{"compound": "CaEuAu2Bi2", "space_group": "P3m1, no. 156", "method": "r2SCAN+rVV10", "magnetic moment on the europium atom [μB]": 6.86}
{"compound": "Cs3MnBr7", "space_group": "P4/mbm", "method": "r2SCAN+U+rVV10", "magnetic moment on the manganese atom [μB]": 3.55}
{"compound": "ScZrIn2", "space_group": "P4/mmm, no. 123", "method": "r2SCAN meta-GGA", "magnetic moment on the scandium atom [μB]": 0.43}
{"compound": "C8H23Cl2N3V", "space_group": "Cc, no. 9", "method": "r2SCAN+rVV10", "magnetic moment on the vanadium atom [μB]": 0.76}
{"compound": "Y5Zr4Co4", "space_group": "I4/m, no. 87", "method": "r2SCAN meta-GGA", "magnetic moment on the zirconium atom [μB]": -0.12, "magnetic moment on the cobalt atom [μB]": 1.35}
{"compound": "Ca2Eu2BiAsO", "space_group": "I4mm, no. 107", "method": "r2SCAN+rVV10", "magnetic moment on the bismuth atom [μB]": -0.06, "magnetic moment on the arsenic atom [μB]": -0.07}
{"compound": "RhPd2", "space_group": "Immm, no. 71", "method": "r2SCAN meta-GGA", "magnetic moment on the rhodium atom [μB]": 1.42, "magnetic moment on the palladium atom [μB]": 0.51}
{"compound": "Na2Ni(SO4)2·4H2O", "space_group": "P21/c, no. 14", "method": "r2SCAN+U", "magnetic moment on the nickel atom [μB]": 1.74}
{"compound": "Ca3Co(SeO3)4", "space_group": "I41/a", "method": "r2SCAN+U", "magnetic moment on the cobalt atom [μB]": 2.51}
{"compound": "Na2ZnF5", "space_group": "Immm, no. 71", "method": "r2SCAN meta-GGA", "magnetic moment on the zinc atom [μB]": 0.29}
{"compound": "Mn2NbGa", "space_group": "Fm-3m", "method": "r2SCAN meta-GGA", "magnetic moment on the manganese atom [μB]": 3.42, "magnetic moment on the niobium atom [μB]": -0.98, "magnetic moment on the gallium atom [μB]": -0.06}
{"compound": "CsAg2MoCl8", "space_group": "P-1, no. 2", "method": "r2SCAN+U+rVV10", "magnetic moment on the silver atom [μB]": -0.19, "magnetic moment on the molybdenum atom [μB]": 1.42}
{"compound": "Sc12Pt6In", "space_group": "Im-3, no. 204", "method": "r2SCAN meta-GGA", "magnetic moment on the scandium atom [μB]": 0.05}
{"compound": "La4Fe", "space_group": "Fdd2, no. 43", "method": "r2SCAN meta-GGA", "magnetic moment on the iron atom [μB]": -0.12}
{"compound": "UFe5Sn", "space_group": "Pnma, no. 62", "method": "r2SCAN meta-GGA", "magnetic moment on the uranium atom [μB]": -2.43, "magnetic moment on the tin atom [μB]": -0.05}
{"compound": "V3FePt12", "space_group": "P4/mmm, no. 123", "method": "r2SCAN meta-GGA", "magnetic moment on the iron atom [μB]": 3.62}
{"compound": "Fe14IrGa", "space_group": "Cmmm, no. 65", "method": "r2SCAN meta-GGA", "magnetic moment on the iridium atom [μB]": 0.77, "magnetic moment on the gallium atom [μB]": -0.11}
{"compound": "K5AmMo4O16", "space_group": "P2/m, no. 10", "method": "r2SCAN meta-GGA", "magnetic moment on the americium atom [μB]": 5.40}
{"compound": "Cu3RhO6", "space_group": "R3, no. 146", "method": "r2SCAN meta-GGA", "magnetic moment on the rhodium atom [μB]": 0.18}
{"compound": "BaCuCrTe3", "space_group": "Cmcm, no. 63", "method": "r2SCAN+rVV10", "magnetic moment on the copper atom [μB]": -0.04, "magnetic moment on the chromium atom [μB]": 3.38}
{"compound": "Cs4IrO6", "space_group": "R-3c, no. 167", "method": "r2SCAN meta-GGA", "magnetic moment on the iridium atom [μB]": 0.36}
{"compound": "Cr3CoIr12", "space_group": "P4/mmm, no. 123", "method": "r2SCAN meta-GGA", "magnetic moment on the cobalt atom [μB]": -1.92}
{"compound": "CeAm2P3", "space_group": "Immm", "method": "r2SCAN+rVV10", "magnetic moment on the cerium atom [μB]": 0.37, "magnetic moment on the americium atom [μB]": 6.04}
{"compound": "K3PdF6", "space_group": "P21/c, no. 14", "method": "r2SCAN meta-GGA", "magnetic moment on the palladium atom [μB]": 0.61}